Task: estimate the r2SCAN+rVV10 with HSE06 band edges result for In2Se3-tet on MoSSe.
Answer: CBO (In₂Se₃-tet − MoSSe) -0.338 eV

Q: What does r2SCAN+rVV10 give for amorphous Hf77Al23 oxide (remark: a learned potential made the glass)?
A: The phonon heat capacity Cv(100 K) in the harmonic approximation is 0.121 J g⁻¹ K⁻¹, the phonon heat capacity Cv(150 K) in the harmonic approximation is 0.184 J g⁻¹ K⁻¹, the phonon heat capacity Cv(200 K) in the harmonic approximation is 0.235 J g⁻¹ K⁻¹, the phonon heat capacity Cv(250 K) in the harmonic approximation is 0.275 J g⁻¹ K⁻¹, the phonon heat capacity Cv(300 K) in the harmonic approximation is 0.304 J g⁻¹ K⁻¹ and the phonon heat capacity Cv(400 K) in the harmonic approximation is 0.342 J g⁻¹ K⁻¹.

Task: estimate the r2SCAN+U result for BaMn₂P₂O₈ [R3̄, rhombohedral].
Answer: per-atom electron population of the occupied O(2p) states 5.1 and DOS-weighted average of E − E_VBM over occupied O 2p states -3.62 eV

Q: What does DFT (LDA) give for Si substituting for Al in Ga5AlSb6 [Pmm2] (1 in 4) (remark: doubtful: it includes the strain energy of another functional's geometry)?
A: The substitution energy E_sub is 1.18 eV.

Task: estimate the r2SCAN+SOC result for hafnium titanium sulfide (HfTiS₄) [P2/m, monoclinic] (remark: The undoped crystal's own electrons and holes change the coefficient by 10 μV/K or more up to 10¹⁹ per cm³ at 600 K and up to 10¹⁹ at 900 K, and the second set's often at heavier doping and lower temperature too. Those values hang on the gap, and on giving electrons and holes the same relaxation time. r2SCAN usually makes a gap too narrow. HSE06 gives these bands a gap of 1.08 eV).
Answer: Seebeck coeff. (intrinsic, 3rd most conductive direction, 300 K) -294 uV/K, Seebeck coeff. (intrinsic, 3rd most conductive direction, 600 K) -34 uV/K and Seebeck coeff. (intrinsic, 3rd most conductive direction, 900 K) 31 uV/K

Q: What does r2SCAN+rVV10 give for Sn₄GeTe₄Se [R3m, rhombohedral]?
A: The Bader volume averaged over Sn sites is 25.6 Å³, the Bader volume averaged over Ge sites is 21.1 Å³, the Bader volume averaged over Te sites is 36.7 Å³ and the Bader volume averaged over Se sites is 29.7 Å³.

Q: What does r2SCAN with HSE06 band edges give for a nickel dopant on a magnesium site in strontium magnesium sulfide (SrMg₂S₃) [P3̄m1, trigonal]?
A: The full width at half maximum of the emission band at 300 K for hole capture at charge -1 is 0.60 eV.

Q: What does r2SCAN+rVV10 give for Ba₂Pd intermetallic [P6₃mc, hexagonal]?
A: The σ_abs/V for a small spherical nanoparticle in water at λ = 400–700 nm is 32 μm²/μm³ and the σ_abs/V for a small spherical nanoparticle in water at λ = 700–1350 nm is 11 μm²/μm³.

Q: What does DFT (r2SCAN) give for La₄Rh₂Ag intermetallic [Cc, monoclinic]?
A: The main component Vzz of the EFG tensor at Ag is 9.69 ×10²¹ V/m² and the quadrupole asymmetry parameter for silver is 0.52.

Q: What does r2SCAN+rVV10 give for K₂Na₂SSe [P4mm, tetragonal]?
A: The electron effective mass is 0.30 mₑ.

Q: What does DFT-PBEsol give for hexagonal MoP (+0.5% (0001) biaxial strain)?
A: The basal-plane resistivity due to electron-phonon scattering at 300 K is 11.67 uOhm cm, the phonon contribution to the c-axis resistivity at 300 K is 8.498 uOhm cm, the e-ph coupling constant is 0.267 and the mean free path of electrons at 300 K is 11.00 nm.

Q: What does PBEsol+DMFT give for Hf₂Co₃Ni₄ intermetallic [C2/m, monoclinic]?
A: The maximum dynamically screened moment of a d shell in the paramagnetic state is 0.495 Bohr magnetons, the largest equal-time local magnetic moment of any d shell is 1.505 Bohr magnetons and the quasiparticle mass enhancement is 1.736.